Simulation summary

formula & theory & remark & index of refraction at 633 nm \\
\hline
amorphous 75.8ZnO–14.3Ga₂O₃–9.9In₂O₃ (mol%) & r²SCAN with HSE06's shift & a learned potential made the glass & 2.059 \\